r2SCAN+rVV10 run on SnTe (P63/mmc, no. 194) finished: energy above hull (E_hull) = 68 meV/atom, cohesion energy = 3.20 eV/atom, N(E_F) = 0.15 per eV per atom, band value of the electronic specific heat coefficient = 0.72 mJ/(mol K²), mass density = 6.35 g cm⁻³, formation energy with SOC = -0.203 eV/atom; vs experiment: SnTe (Fm-3m): cohesive energy 568 kJ/mol (heats of formation), formation enthalpy -0.308 eV/atom; SnTe (β, cubic, Fm-3m): density 6.445 g/cm³
r²SCAN run on Ti4TaMo (C2/m, no. 12) finished: energy above hull (E_hull) = 46 meV/atom, cohesion energy = 5.41 eV/atom, N(E_F) = 1.19 per eV per atom, band value of the electronic specific heat coefficient = 16.80 mJ/(mol K²), mass density = 7.69 g cm⁻³, formation energy with SOC = -0.022 eV/atom
r²SCAN run on Ca8Mg2Sn (Immm, no. 71) finished: energy above hull (E_hull) = 94 meV/atom, cohesion energy = 2.27 eV/atom, N(E_F) = 0.66 per eV per atom, band value of the electronic specific heat coefficient = 17.2 mJ/(mol K²), mass density = 2.06 g cm⁻³, formation energy with SOC = -0.151 eV/atom
r²SCAN run on Ti3SnH (Pm-3m, no. 221) finished: energy above hull (E_hull) = 0.0 meV/atom, cohesion energy = 4.37 eV/atom, N(E_F) = 0.92 per eV per atom, band value of the electronic specific heat coefficient = 10.85 mJ/(mol K²), mass density = 6.04 g cm⁻³, formation energy with SOC = -0.441 eV/atom